## Y2Rh6Si (Fm-3m)
r2SCAN results
states at the Fermi level per eV per atom of its element (Y 4d): 0.25
states at the Fermi level per eV per atom of its element (Rh 4d): 0.99
states at the Fermi level per eV per atom of its element (Si 3p): 0.16

## RbCON4H (P-1)
r2SCAN results
highest polar longitudinal frequency: 2960 cm-1

## Ti on top of GaP(110)
r2SCAN results
interface energy: -2.14 J/m²

## amorphous Al-N (50 at.% N, balance Al), P substituting for Al (P_{Al})
HSE06 results
remark: this method failed its lab check in oxides; a learned potential made the glass; the carrier often lies away from the defect
standard deviation over sites of the transition level above valence band (0/-1): 0.49 eV

## Pm-3m TbMg(110) on Pnma YF3(010)
r²SCAN+rVV10 with HSE06 band edges results
remark: this method failed a lab check: a barrier's change between two metals on one substrate; 4f levels left out
electron barrier: 2.49 eV
hole barrier: 7.82 eV

## Ba₂Pd₆SiB (R3̄m)
r2SCAN results
quadrupole coupling size (Pd): 136 MHz
highest NQR line (Pd): 40.7 MHz
field gradient Vzz (Si): -5.18 ×10²¹ V/m²
field gradient's asymmetry (Si): 0.00
field gradient Vzz (B): 0.33 ×10²¹ V/m²
field gradient's asymmetry (B): 0.00

## (1 1 0) GdPt₄In surface (F4̄3m), terminated by half a plane of Pt, with GdPt₂In beneath
r2SCAN results
work function: 4.24 eV

## tetragonal Ba₄Sb₂O(001) on trigonal La₂O₃(011̄1)
r²SCAN+rVV10 with HSE06 band edges results
valence offset (film less substrate): 3.09 eV
conduction offset (film less substrate): -1.23 eV